Computed values

We ran vdW-DF-cx on YOCl [R-3m] and found that its total moment μ_tot is 0.00 μB per formula unit.
When In₃₁NbSe₃₂ [R3m, No. 160] is calculated with r2SCAN+rVV10 (remark: the magnetic order is undecided), the total spin moment is 2.00 μB per formula unit.
When Cd₆MnO₈ [Fm3̄m, No. 225] is calculated with DFT-r2SCAN, the magnetic moment is 0.00 μB per formula unit.
We ran DFT-HSE06 on CuIn₂PS₂ [I4̄m2, No. 119] and found that its magnetic moment per formula unit is 0.00 μB.
When VNi₁₂CuZn₂ [P4/mmm, No. 123] is calculated with DFT-r2SCAN, the net magnetic moment is 4.25 μB per formula unit.
When NaZnF3 [R3c] is calculated with DFT-r2SCAN, the magnetic moment is 0.00 μB per formula unit.
When Co₂Ge (dicobalt germanide) [Pnma, No. 62] is calculated with r2SCAN+rVV10, the total magnetic moment is 1.7 μB/formula unit.
When FeCo9 [Amm2] is calculated with DFT-r2SCAN (remark: another spin order may be lower), the magnetic moment is 18.56 μB per formula unit.
When Ca₂RhAlO₆ [C2/m, No. 12] is calculated with HSEsol, the magnetic moment is 2.0 μB per formula unit.
We ran r2SCAN+SOC on Y₃NpH₈ [Pm3̄m, No. 221] (remark: not the ground state) and found that its net moment per formula unit is 3.81 μB.
When K₃Cr₄F₁₂ [R3̄, No. 148] is calculated with r2SCAN+U+rVV10, the magnetic moment per formula unit is 15.00 μB.
When Ca4Ir2Si [P4/mmm] is calculated with DFT-r2SCAN, the total spin moment is 0.00 μB/formula unit.
When Ba₃SrAu [Cm, No. 8] is calculated with DFT-r2SCAN, the total magnetic moment is 0.27 μB/formula unit.
We ran r2SCAN+rVV10 on CsCu₄S₃ [P4/mmm, No. 123] and found that its net moment per formula unit is 0.00 μB.
We ran BEEF-vdW on CuF₂ (copper(II) fluoride) [Pa3̄, No. 205] (remark: another spin order may be lower) and found that its magnetic moment is 1.00 μB per formula unit.
We ran r2SCAN+U on CrGeSbO₆ [P4̄2₁m, No. 113] and found that its net moment is 0.00 μB/formula unit.
When Zr2SnO5 [P21/c] is calculated with DFT-HSE06, the total spin moment is 0.00 μB/formula unit.
We ran DFT (LDA) on ScMnSi [P4/nmm, No. 129] (remark: other calculations of this phase find no net moment) and found that its net magnetic moment is 1.64 μB per formula unit.
When Na₂Li₃FeO₄ [Pnnm, No. 58] is calculated with r2SCAN+U, the magnetic moment per formula unit is 0.00 μB.
When Li₅Ag₂CuMg₄Ge₄Te₁₆ [P1, No. 1] is calculated with DFT-r2SCAN, the total magnetic moment per formula unit is 0.00 μB.
We ran DFT-HSE06 on Na₈ZnMn₂O₃F₈ [P3m1, No. 156] and found that its total magnetic moment per formula unit is 0.00 μB.
We ran r2SCAN+rVV10 on ThSb [Fm-3m] and found that its total magnetic moment per formula unit is 0.00 μB.
We ran r2SCAN+rVV10 on CaMnCl₆ [C2, No. 5] and found that its net moment per formula unit is 3.00 μB.
When L10 MnPd [P4/mmm] is calculated with DFT-HSE06, the magnetic moment is 0.00 μB per formula unit.